Computed values

1. lithium calcium germanate (Li<sub>2</sub>CaGeO<sub>4</sub>) (#121): r2SCAN meta-GGA conventional cell volume 172.8 Å³, number of formula units Z 2
2. Mg<sub>2</sub>HgCdSSe<sub>3</sub> (#8): r2SCAN meta-GGA conventional cell volume 858.7 Å³, number of atoms in the cell 32
3. GaIn<sub>2</sub>B<sub>3</sub>N<sub>3</sub>P<sub>3</sub> (#157): PET-MAD-S 1.6 (machine-learned potential) conventional cell volume (Z = 1) 157.7 Å³
4. VAlTe<sub>2</sub>O<sub>8</sub> (#14): r²SCAN+D4 conventional cell volume 613.4 Å³, number of atoms in the cell 48, volume per atom 12.78 Å³
5. Au2HgSnS3Te (Cm): BEEF-vdW conventional cell volume (Z = 2) 466.7 Å³, volume per atom 29.17 Å³
6. Ba2PN3 (Cmcm): PET-OMat-S (machine-learned potential) conventional cell volume (Z = 4) 425.8 Å³
7. tin carbide (SnC) (#186): MACE-MPA-0 (machine-learned potential) conventional cell volume (8 atoms) 129.5 Å³, volume per atom 16.19 Å³
8. CdNi (#62): DFT (PBEsol) conventional cell volume 116.0 Å³, number of atoms in the cell 8
9. HfZr<sub>2</sub>S<sub>6</sub> (#164): SevenNet-0 (machine-learned potential) conventional cell volume 183.5 Å³, number of formula units Z 1, volume per atom 20.39 Å³
10. WIrSe<sub>5</sub> (#2): r²SCAN+rVV10 conventional cell volume 1192 Å³, number of formula units Z 8
11. PbSnCs<sub>4</sub>Cl<sub>12</sub> (#123): DFT (PBEsol) conventional cell volume 556.5 Å³, number of atoms in the cell 18, volume per atom 30.92 Å³
12. TiRbCl<sub>3</sub> (#63): r²SCAN+rVV10 conventional cell volume (Z = 4) 508.6 Å³
13. Al3N2As (I-4m2): SG4 conventional cell volume 163.0 Å³, number of atoms in the cell 12
14. NbVO<sub>4</sub> (#65): PET-OMat-S (machine-learned potential) conventional cell volume (12 atoms) 139.5 Å³
15. V<sub>3</sub>NbO<sub>8</sub> (#8): r²SCAN+U conventional cell volume (Z = 2) 292.3 Å³
16. LiCdSI (R3m): r²SCAN+rVV10 conventional cell volume (hexagonal axes) 330.5 Å³, number of formula units Z 3
17. MgI2 (R-3m): r²SCAN+rVV10 conventional cell volume (hexagonal axes, Z = 3) 309.8 Å³
18. CsCl-type MnV: r²SCAN+rVV10 conventional cell volume (2 atoms) 25.82 Å³
19. Y<sub>2</sub>Mg<sub>3</sub> (#123): PET-MAD-S 1.6 (machine-learned potential) conventional cell volume (Z = 2) 268.5 Å³, volume per atom 26.85 Å³
20. Hf<sub>2</sub>Si<sub>3</sub>C<sub>5</sub> (#160): optB88-vdW conventional cell volume (hexagonal axes, 30 atoms) 380.7 Å³, volume per atom 12.69 Å³
21. AlTi4N4 (P63/mmc): r2SCAN meta-GGA conventional cell volume 365.0 Å³, number of atoms in the cell 36
22. Pd<sub>2</sub>B (#58): HSEsol conventional cell volume (Z = 2) 73.43 Å³
23. NbCs<sub>2</sub>OF<sub>5</sub> (#107): r²SCAN+D3(BJ)-ATM conventional cell volume 380.7 Å³, number of atoms in the cell 18
24. AlIn<sub>3</sub>N<sub>4</sub> (#156): GFN1-xTB (tight binding) conventional cell volume 129.0 Å³, number of formula units Z 1